formula & space group & case & method & remark & result \\
\hline
Sc$_{6}$GeTe$_{3}$S$_{2}$ & C2/m, No. 12 & - & DFT (r2SCAN) & - & volume 22 Å³/atom \\
Ir$_{4}$FeY$_{2}$P$_{3}$ & P$\bar{4}$m2, No. 115 & - & DFT (r2SCAN) & - & field gradient Vzz (Y) -3.45 ×10²¹ V/m²; field gradient's asymmetry (Y) 0.28; field gradient Vzz (Fe) -5.30 ×10²¹ V/m²; field gradient's asymmetry (Fe) 0.00 \\
MoCaTlCl$_{6}$ & P$\bar{3}$1c, No. 163 & - & r²SCAN + spin-orbit coupling & - & magnetic anisotropy constant -0.052 MJ/m³; magnetic anisotropy energy -0.086 meV per magnetic atom \\
BeCo & Pm$\bar{3}$m, No. 221 & - & DFT (r2SCAN) & - & theoretical band gap 0.0 eV \\
WMg$_{2}$Na$_{3}$O$_{6}$ & C2/m, No. 12 & - & hybrid DFT (HSE06) & - & theoretical band gap 1.8 eV \\
Bi$_{4}$Th$_{3}$ & I$\bar{4}$3d, No. 220 & - & r²SCAN+rVV10 & - & mean on site force constant (Th) 108 N/m; mean on site force constant (Bi) 101 N/m \\
VSc$_{2}$CaO$_{6}$ & P1, No. 1 & - & r²SCAN+U & - & site moments (V) 0.78 μB \\
SrGeN$_{2}$ & C2/c, No. 15 & - & DFT (r2SCAN) & - & vibrational free energy (50 K) 66 meV/atom; vibrational free energy (100 K) 64 meV/atom; vibrational free energy (200 K) 53 meV/atom; vibrational free energy (298 K) 35 meV/atom; vibrational free energy (600 K) -55 meV/atom; vibrational free energy (1000 K) -231 meV/atom \\
PdTh$_{2}$ & I4/mcm, No. 140 & - & DFT (r2SCAN) & - & elastic constant (C11) 134 GPa; elastic constant (C12) 83.7 GPa; elastic constant (C13) 61.0 GPa; elastic constant (C33) 106 GPa; elastic constant (C44) 25.7 GPa; elastic constant (C66) 7.5 GPa \\
Ba$_{4}$GeP & P4/mmm, No. 123 & [110]–[001] shear strain: +3.6% & hybrid DFT (HSE06) & without LO-TO splitting & top optical phonon 186 cm-1 \\
Pa$_{2}$Na$_{2}$Te$_{5}$ & Cmce, No. 64 & - & r²SCAN+rVV10 & - & sizes of spin moments (with spin-orbit coupling, Pa) 0.86 μB; net spin moment (with spin-orbit coupling) 1.86 μB per formula unit \\
SrAgSi & P-6m2 & - & DFT (r2SCAN) & - & volume 25 Å³/atom \\